r2SCAN+rVV10 predicts that SnCa$_2$ (#189) has a volume of the conventional unit cell of 287.5 Å³ and a number of atoms in the cell of 9.
PET-OMat-S (machine-learned potential) predicts that GaMg$_3$N$_3$ (#194) has a unit cell volume of 198.4 Å³ and a number of formula units Z of 2.
PET-OMat-S (machine-learned potential) predicts that NiCoGe$_2$ (#26) has a conventional cell volume (8 atoms) of 107.4 Å³.
r2SCAN meta-GGA predicts that RuLuCsH$_6$ (#216) has a unit cell volume of 449.5 Å³ and a number of atoms in the cell of 36.
DFT (PBE) predicts that zinc-blende BeS has a cell volume V of 116.6 Å³ and a number of atoms in the cell of 8.
DFT (PBEsol) gives spinel Co$_2$ZnS$_4$ a unit cell volume (Z = 8) of 853.2 Å³.
r2SCAN+rVV10 predicts that PaTl$_2$KBr$_8$ (#10) has a unit cell volume of 476.8 Å³ and a number of atoms in the cell of 12.
MACE-MPA-0 (machine-learned potential) predicts that GaInPAs (#6) has a cell volume of 202.0 Å³ and a number of formula units Z of 2.
HSE06 hybrid DFT gives RbCsAg<sub>3</sub>AuSb<sub>2</sub> (Cm) a unit cell volume (Z = 2) of 628.3 Å³.
SevenNet-l3i5 (machine-learned potential) predicts that CrRh (Pmma) has a cell volume V (4 atoms) of 52.48 Å³.
PET-OMat-S (machine-learned potential) predicts that cubic double perovskite WCdSr$_2$O$_6$ (#225) has a unit cell volume of 581.4 Å³ and a number of atoms in the cell of 40.
MACE-MPA-0 (machine-learned potential) predicts that Ca$_4$PBiO (#107) has a conventional cell volume (14 atoms) of 350.8 Å³.
r2SCAN+rVV10 predicts that MnC4H2N8·6H2O (P-1) has a unit cell volume of 308.2 Å³ and a number of formula units Z of 1.
r2SCAN meta-GGA predicts that TiZrHf$_2$O$_8$ (#65) has a unit cell volume of 288.3 Å³ and a number of formula units Z of 2.
r2SCAN meta-GGA predicts that Bi$_2$CeLi$_3$ (#164) has a cell volume V (6 atoms) of 145.2 Å³ and a volume per atom of 24.21 Å³.
DFT (PBEsol) predicts that FeSc$_5$ (#2) has a conventional cell volume of 124.0 Å³ and a number of atoms in the cell of 6.
r2SCAN, at 300 K with vibrations gives alpha-Ge a unit-cell volume of 183.8 Å³ and a number of atoms in the cell of 8.
HSE06 hybrid DFT predicts that Ag2F5 (P-1) has a cell volume V (28 atoms) of 439.9 Å³ and a volume per atom of 15.71 Å³.
r2SCAN meta-GGA predicts that InCd$_2$LiSe$_2$S$_2$ (#42) has a conventional cell volume of 824.8 Å³, a number of formula units Z of 4 and a volume per atom of 25.78 Å³.
r2SCAN meta-GGA gives Cu7Ag (Fm-3m) a unit cell volume (Z = 4) of 391.4 Å³ and a volume per atom of 12.23 Å³.
r2SCAN meta-GGA gives Ca2SnSe4 (Pbam) a cell volume of 367.8 Å³ and a number of atoms in the cell of 14.
r2SCAN meta-GGA gives KLiNb2O4 (P-3m1) a cell volume V of 88.32 Å³ and a number of formula units Z of 1.
r2SCAN meta-GGA gives Al$_9$HfTb$_2$ (#123) a cell volume V of 219.1 Å³, a number of atoms in the cell of 12 and a volume per atom of 18.26 Å³.
AM05 gives AlSe (#225) a conventional cell volume of 157.5 Å³, a number of atoms in the cell of 8 and a volume per atom of 19.69 Å³.